Task: estimate the MACE-MPA-0 (machine-learned potential) result for AsSU (I4/mmm).
Answer: volume of the unit cell 242.6 Å³ and number of atoms in the cell 12

Q: What does HSE06 hybrid DFT give for Al$_3$GdIn (I4mm) (remark: not the ground state)?
A: The volume of the conventional unit cell (10 atoms) is 216.5 Å³ and the volume per atom is 21.65 Å³.

Q: What does EAM (force field) give for AlTa$_4$W$_5$ (P4/mmm)?
A: The volume of the conventional unit cell (Z = 1) is 168.1 Å³ and the volume per atom is 16.81 Å³.

Q: What does r2SCAN+rVV10 give for Co13Pt3 (P-6m2)?
A: The cell volume (Z = 1) is 185.9 Å³ and the volume per atom is 11.62 Å³.

Q: What does r2SCAN meta-GGA give for FeGeNi (Cmcm)?
A: The cell volume V (Z = 4) is 149.4 Å³ and the volume per atom is 12.45 Å³.

Task: estimate the SevenNet-0 (machine-learned potential) result for Heusler MnNi$_2$Sn.
Answer: unit cell volume (Z = 4) 221.6 Å³

Task: estimate the PET-MAD-S 1.6 (machine-learned potential) result for A15 PtTa$_3$.
Answer: unit-cell volume (8 atoms) 136.8 Å³

Task: estimate the r2SCAN meta-GGA result for CCoCr$_3$NiSi (F$\bar{4}$3m).
Answer: unit cell volume (Z = 16) 1207 Å³

Q: What does GGA-PBEsol give for GaZn$_2$Zr (I4/mmm)?
A: The conventional cell volume (8 atoms) is 132.0 Å³ and the volume per atom is 16.50 Å³.

Q: What does r2SCAN meta-GGA give for Ti3Pd2Cu (Cmmm)?
A: The cell volume V is 180.0 Å³ and the number of atoms in the cell is 12.

Task: estimate the r2SCAN+U+rVV10 result for NiO$_4$Pd$_3$ (P2/m).
Answer: unit cell volume (Z = 1) 92.40 Å³

Q: What does WC give for CuNaS (P6$_3$/mmc)?
A: The volume of the conventional unit cell (Z = 2) is 106.1 Å³ and the volume per atom is 17.68 Å³.

Task: estimate the SCAN result for AuHfNiZn (F$\bar{4}$3m).
Answer: volume of the unit cell 242.7 Å³ and number of formula units Z 4

Task: estimate the PET-OMat-S (machine-learned potential) result for Mg$_2$O$_4$Sn (Pbam).
Answer: unit cell volume 161.5 Å³, number of atoms in the cell 14 and volume per atom 11.54 Å³

Task: estimate the r2SCANh result for LiOsSnTa (F$\bar{4}$3m).
Answer: volume of the conventional unit cell 250.7 Å³ and number of atoms in the cell 16

Q: What does r2SCAN+U give for BF$_{24}$Fe$_7$ (P1)?
A: The unit cell volume (32 atoms) is 427.2 Å³.